- orthorhombic BaIn2 (space group Imma), (101) slab, Ba termination above 2 In: r2SCAN meta-GGA outer atoms move out from slab middle (Ba) -0.13 Å